{"compound": "monoclinic CdSnBeSe3", "space_group": "P21/m", "method": "DFT (PBEsol)", "cell volume V (Z = 2) [Å³]": 294.1, "volume per atom [Å³]": 24.51}
{"compound": "anatase-type SnO2", "space_group": "I41/amd", "method": "r2SCAN+rVV10", "cell volume V (12 atoms) [Å³]": 162.0, "volume per atom [Å³]": 13.50}
{"compound": "monoclinic HfZrTa2O8", "space_group": "Pm", "method": "MACE-MPA-0 (machine-learned potential)", "cell volume V [Å³]": 133.0, "number of atoms in the cell": 12}
{"compound": "tetragonal HfNbC2", "space_group": "I41/amd", "method": "DFT (LDA)", "cell volume V (Z = 4) [Å³]": 181.5, "volume per atom [Å³]": 11.34}
{"compound": "tetragonal TmLuCu2O2Se2", "space_group": "P4mm", "method": "DFT (r2SCAN)", "cell volume V [Å³]": 126.3, "number of formula units Z": 1}
{"compound": "orthorhombic CsNaC2", "space_group": "Pbcm", "method": "DFT (r2SCAN)", "cell volume V (16 atoms) [Å³]": 374.2}
{"compound": "orthorhombic EuIrSn2", "space_group": "Cmcm", "method": "DFT (PBEsol)", "cell volume V (Z = 4) [Å³]": 356.8}
{"compound": "TiAu2", "space_group": "I4/mmm", "method": "DFT (PBEsol)", "cell volume V (6 atoms) [Å³]": 98.70}
{"compound": "Y6Sb5Se", "space_group": "C2/m", "method": "MACE-MPA-0 (machine-learned potential)", "cell volume V [Å³]": 700.2, "number of atoms in the cell": 24}
{"compound": "rhombohedral Zr2SnB", "space_group": "R-3m", "method": "MACE-MPA-0 (machine-learned potential)", "cell volume V (hexagonal axes, 12 atoms) [Å³]": 229.9}
{"compound": "monoclinic Co3PdNi2", "space_group": "P2/m", "method": "DFT (r2SCAN)", "cell volume V [Å³]": 69.17, "number of formula units Z": 1}
{"compound": "hexagonal NaZnSb", "space_group": "P-6m2", "method": "hybrid DFT (HSE06)", "cell volume V (3 atoms) [Å³]": 83.64}